compound  symmetry  system  method  result
SiPBr  Pmn2₁  -  r2SCAN+rVV10  energy above hull 13 meV/atom; cohesive energy 3.74 eV/atom; density 3.18 g/cm³
Mg6SeS5  C2/m  at 300 K  DFT (r2SCAN)  cubic forces at classical thermal displacements percent of harmonic 19; four phonon percent of heat carrying phonons scattering 10
Sc₄AsSeS₂  P2/m  -  DFT (r2SCAN)  width of hyperbolic range 0.00 eV; mean interband ε2 from 800 to 2500 nm 17
hexagonal SrAs(10-10)/C-type Dy₂O₃(110) stack  -  -  r2SCAN+rVV10  work of separation 1.28 J/m²; shortest distance across 2.33 Å; interface dipole 0.55 eV
Th3P4-type La₃Te₄  -  -  BEEF-vdW  formation energy -1.59 eV per atom
CaMn₂SnO₆  R3  -  r2SCAN+U  elastic constant (C15) 9.8 GPa
La₂PdPtIn₂Ga₄  C222  -  hybrid DFT (HSE06)  longitudinal speed of sound in a polycrystal 4.151 km/s; transverse speed of sound in a polycrystal 2.248 km/s; elastic Debye temperature 270.6 K
AlVSbO₆  P4₂nm  -  r2SCAN+U  calculated least direct gap 1.74 eV; calculated band gap with spin-orbit coupling 1.69 eV